Simulation summary

| crystal | space group | theory | result |
|---|---|---|---|
| In<sub>4</sub>NAs<sub>3</sub> | Amm2 | HSE12+SOC | unit cell volume 392.8 Å³; number of formula units Z 2 |
| LiTl<sub>2</sub>SnBr<sub>5</sub> | Cmc2<sub>1</sub> | r2SCAN+rVV10 | volume of the conventional unit cell 1109 Å³; number of formula units Z 4 |
| InGaAl₂O₆ | R3, rhombohedral | MACE-MPA-0+D3(BJ) (machine-learned potential) | unit cell volume (hexagonal axes) 296.0 Å³; number of formula units Z 3; volume per atom 9.867 Å³ |
| VO(OH) | I4/m | DFT (PBEsol) | unit-cell volume 314.9 Å³; number of atoms in the cell 32 |
| Ti2CoAl2 | I4mm | vdW-DF3-opt2 | conventional cell volume 143.8 Å³; number of atoms in the cell 10 |
| AuAl | Pm-3m | r2SCAN meta-GGA | unit-cell volume 32.20 Å³; number of atoms in the cell 2 |
| Au<sub>2</sub>Sn | I4/mmm | DFT (PBEsol) | volume of the conventional unit cell 116.2 Å³; number of formula units Z 2; volume per atom 19.37 Å³ |
| Pd<sub>5</sub>Ni | P4/mmm | DFT (PBEsol) | unit-cell volume 83.58 Å³; number of atoms in the cell 6; volume per atom 13.93 Å³ |
| CrB-type ScSi | - | PET-MAD-S 1.6 (machine-learned potential) | unit cell volume (8 atoms) 144.1 Å³ |
| NiCoPd | I4mm | MACE-MPA-0 (machine-learned potential) | unit-cell volume (6 atoms) 75.48 Å³ |
| ZnSb<sub>2</sub> | P2<sub>1</sub>/c | r2SCANh | conventional cell volume (Z = 8) 741.8 Å³ |
| GaScBN<sub>3</sub> | P3m1 | PET-OMAD-S (machine-learned potential) | conventional cell volume 125.6 Å³; number of formula units Z 2 |